Simulation summary

Compound; Symmetry; Method; Result
CsLiGa2I8; R-3; r2SCAN+rVV10; "convex hull distance ΔE_hull 2 meV per atom; E_coh 2.62 eV/atom; ρ_calc 4.61 g/cm^3; energy of formation including the spin-orbit interaction -0.929 eV/atom"
CaAl2P2; P63/mmc; r²SCAN; "convex hull distance ΔE_hull 25 meV per atom; E_coh 4.10 eV/atom; ρ_calc 2.43 g/cm^3"
LiScC; No. 216; r²SCAN; "convex hull distance ΔE_hull 27 meV per atom; E_coh 4.78 eV/atom; ρ_calc 2.84 g/cm^3"
EuHAt; No. 129; r2SCAN+rVV10; "convex hull distance ΔE_hull 0.0 meV per atom; ρ_calc 7.62 g/cm^3; energy of formation including the spin-orbit interaction -1.132 eV/atom"